IrNiCl5 (C2/m) was studied in r2SCAN+U+rVV10, where its unit cell volume equals 1781 Å³, its number of atoms in the cell equals 84 and its volume per atom equals 21.20 Å³.

Within r2SCAN, Al12AgMg16 (R3m) is found to have a unit cell volume (hexagonal axes, Z = 3) of 1700 Å³.

Within PBEsol, L12 hafnium trialuminide (Pm-3m) is found to have a unit cell volume (Z = 1) of 66.67 Å³ and a volume per atom of 16.67 Å³.

PbTe (P63/mmc) was studied in GFN1-xTB (tight binding), where its unit cell volume (Z = 2) equals 120.5 Å³.

Within PET-MAD-S 1.6 (machine-learned potential), In4P2BiSb (Pm) is found to have a unit cell volume (Z = 1) of 245.9 Å³.

NiLaAsO (P4/nmm) was studied in r2SCAN, where its unit cell volume (8 atoms) equals 139.5 Å³.

Within PBE+D3, wurtzite indium(III) arsenide is found to have a unit cell volume of 114.8 Å³ and a number of formula units Z of 2.

CaCsBr2Cl (Cmmm) was studied in PBEsol, where its unit cell volume (20 atoms) equals 676.3 Å³.

Within WC, Hf3N4 (R-3m) is found to have a unit cell volume (hexagonal axes, 21 atoms) of 248.3 Å³ and a volume per atom of 11.82 Å³.

Within rev-vdW-DF2, Sn5PbO6 (P4mm) is found to have a unit cell volume of 220.4 Å³ and a number of atoms in the cell of 12.

IrScSi (Pnma) was studied in r2SCAN+rVV10, where its unit cell volume (12 atoms) equals 189.5 Å³.

YSe2 (P4/nmm) was studied in r2SCAN, where its unit cell volume equals 137.7 Å³, its number of atoms in the cell equals 6 and its volume per atom equals 22.95 Å³.

Within r2SCAN, Sn3AlLa3 (C2/m) is found to have a unit cell volume (Z = 4) of 829.4 Å³ and a volume per atom of 29.62 Å³.

Within PET-MAD-S 1.6 (machine-learned potential), MoWSb2 (P-6m2) is found to have a unit cell volume of 78.82 Å³ and a number of formula units Z of 1.

Within PET-OMat-S (machine-learned potential), MoW4Nb (Amm2) is found to have a unit cell volume (Z = 2) of 196.9 Å³ and a volume per atom of 16.41 Å³.

Within r2SCAN+rVV10, lead(II) phosphate (Pb3(PO4)2) (C2) is found to have a unit cell volume of 350.2 Å³ and a number of atoms in the cell of 26.

Within rev-vdW-DF2, VNO2F6 (C2/m) is found to have a unit cell volume (Z = 2) of 253.3 Å³.

Within r2SCAN, SrCu2O3 (Cmmm) is found to have a unit cell volume of 159.0 Å³, a number of formula units Z of 2 and a volume per atom of 13.25 Å³.

Within PBE+D3(BJ), niobium disulphide (NbS2) (P-3m1) is found to have a unit cell volume (3 atoms) of 54.51 Å³.

Within r2SCAN, ZrHf2N4 (I-42d) is found to have a unit cell volume of 304.9 Å³ and a number of atoms in the cell of 28.

Within r2SCAN+rVV10, SrSe3 (Pc) is found to have a unit cell volume of 226.0 Å³, a number of atoms in the cell of 8 and a volume per atom of 28.25 Å³.

Within r2SCAN, VNiKO4 (Pna2_1) is found to have a unit cell volume (28 atoms) of 420.8 Å³.

Within AM05, dithallium tritelluride (Tl2Te3) (Cc) is found to have a unit cell volume of 689.6 Å³ and a number of atoms in the cell of 20.

Within r2SCAN+rVV10, MgSc4 (C2/m) is found to have a unit cell volume of 485.8 Å³ and a number of formula units Z of 4.

In2ScN3 (Imm2) was studied in PBEsol, where its unit cell volume (12 atoms) equals 180.8 Å³.

Within PBE, inverse Heusler RuMn2Si (remark: doubtful) is found to have a unit cell volume (16 atoms) of 193.8 Å³.

Within r2SCAN+rVV10, Ga2ZnSiS6 (C2) is found to have a unit cell volume of 833.2 Å³, a number of formula units Z of 4 and a volume per atom of 20.83 Å³.

Within r2SCAN, Os6Sc6Ge3SiB2 (P-6) is found to have a unit cell volume of 264.8 Å³ and a number of formula units Z of 1.

Within PBE, Cr2Ta4O13 (C2/m) is found to have a unit cell volume (Z = 2) of 503.9 Å³.

Within r2SCAN+rVV10, TlAgCd2S4 (I-4) is found to have a unit cell volume (16 atoms) of 402.2 Å³.

Within vdW-DF-cx, tetragonal lanthanum vanadate is found to have a unit cell volume (24 atoms) of 365.0 Å³ and a volume per atom of 15.21 Å³.

BiInSr2O2Te3 (Cm) was studied in HSE06, where its unit cell volume (Z = 2) equals 508.7 Å³.